DFT results

Crystal  Symmetry  Theory  Result
AlReO4  C2/m, monoclinic  r²SCANh  volume of the unit cell (24 atoms) 231.8 Å³; volume per atom 9.660 Å³
AgSbP2Se6  P2_1, monoclinic  r2SCAN  unit-cell volume (Z = 2) 519.4 Å³
NbOsBi  F-43m  HSE12  cell volume V (Z = 4) 245.5 Å³; volume per atom 20.46 Å³
TaNbNi4  P-3m1, trigonal  r2SCAN  volume of the conventional unit cell 151.7 Å³; number of atoms in the cell 12; volume per atom 12.64 Å³
BaSnO2  P2_1/c, monoclinic  r²SCANh  cell volume V 315.2 Å³; number of formula units Z 4
Sn2VO4F  P2_1/c, monoclinic  r²SCAN+rVV10  cell volume V 851.8 Å³; number of atoms in the cell 64
HfBrCl2  Amm2, orthorhombic  r²SCAN+rVV10  unit-cell volume (Z = 4) 438.1 Å³
Sc3CoIn  P6_3/mmc, hexagonal  r2SCAN  cell volume 209.3 Å³; number of atoms in the cell 10; volume per atom 20.93 Å³
C2Si3  R-3m, rhombohedral  r2SCAN  conventional cell volume (hexagonal axes) 347.1 Å³; number of formula units Z 6
Y4Pb2C  I4/mmm  r2SCAN  conventional cell volume 371.8 Å³; number of atoms in the cell 14
FeCo9Ge20  R-3m, rhombohedral  r2SCAN  unit-cell volume (hexagonal axes) 1329 Å³; number of atoms in the cell 90
ZnHfF6  Fm-3m, cubic  r2SCAN  volume of the unit cell (Z = 4) 513.7 Å³
ScNiC2  P4/nmm, tetragonal  r²SCAN+rVV10  conventional cell volume 80.69 Å³; number of formula units Z 2
In2NpBr6  P2_1/c, monoclinic  r²SCAN+rVV10  volume of the conventional unit cell 611.5 Å³; number of formula units Z 2
TaC  Cmcm  LDA  volume of the unit cell 93.68 Å³; number of formula units Z 4; volume per atom 11.71 Å³
Pt  Fm-3m  TPSS  conventional cell volume (4 atoms) 61.40 Å³; volume per atom 15.35 Å³
CsRb2InCl4  P2/m, monoclinic  r2SCAN  unit-cell volume 295.6 Å³; number of atoms in the cell 8; volume per atom 36.95 Å³
Hg4ZnS4Se  R3m, rhombohedral  PBEsol  cell volume V (hexagonal axes) 741.8 Å³; number of atoms in the cell 30; volume per atom 24.73 Å³
VTa4MoC6  P-3m1, trigonal  r2SCAN  unit cell volume (Z = 1) 127.8 Å³
Ta3Hf2CrSb2  Pm, monoclinic  SevenNet-0 (machine-learned potential)  unit-cell volume 151.9 Å³; number of atoms in the cell 8; volume per atom 18.98 Å³
CoPt4Ni  P4/mmm, tetragonal  HSE06  volume of the unit cell 85.62 Å³; number of atoms in the cell 6
cobaltic oxide  C2/m, monoclinic  PBE+U  conventional cell volume 191.4 Å³; number of formula units Z 4
ScZrAu6  P4/mmm  PET-OMat-S (machine-learned potential)  volume of the conventional unit cell 151.0 Å³; number of formula units Z 1
Y12Ru3In2  I4/mmm, tetragonal  r2SCAN  volume of the unit cell (Z = 2) 935.3 Å³